{"formula": "Zn3BeSe4", "sg": "P-43m", "xc": "r²SCAN with HSE06 band edges", "n-type pinning energy below the conduction band minimum [eV]": 0.42}
{"formula": "Ga2Te5 (digallium pentatelluride)", "sg": "Cmc2_1", "xc": "r²SCAN+rVV10 with HSE06 band edges", "n-type pinning energy below the conduction band minimum [eV]": 0.20}